According to r²SCAN, Ta14NbRh (space group Cmmm, #65) has a ⟨q_Bader⟩(Ta) of 0.10 e, a ⟨q_Bader⟩(Nb) of 0.13 e and a ⟨q_Bader⟩(Rh) of -1.53 e.

According to r2SCAN+U, MgScMoO4 (space group Imma) (remark: without LO-TO splitting) has a highest-frequency Γ mode without LO–TO splitting of 629 cm^-1.

At the HSE level, CaP7 (space group P2_1/c, #14) shows a calculated E_gap of 1.62 eV.

At the r²SCAN level, Pb2LaBiO6 (space group C2/m) shows an isotropic shear modulus μ (Hill approximation) of 40.11 GPa, an E_VRH of 104.0 GPa, a Poisson's ratio from the Hill-averaged bulk and shear moduli of 0.296 and an aggregate compressional wave velocity VP of 4.006 km/s.

At the r²SCAN level, ZrNb3Ru (space group R3m, #160) shows a calculated E_gap of 0.00 eV.

At the r²SCAN level, the (110) surface of Nb3Cu2 (space group I4/mmm) (4.6 Å film) shows a vacuum work function of 4.47 eV.

According to BEEF-vdW, Ta2NbMoB4 (space group Amm2, #38) has a D(E) averaged from about 0.4 eV below to about 0.4 eV above EF of 0.324 states/eV per atom.

At the r²SCAN level, Y3Mg3PtGa2 (space group P-62m, #189) shows a bulk modulus B of 72 GPa.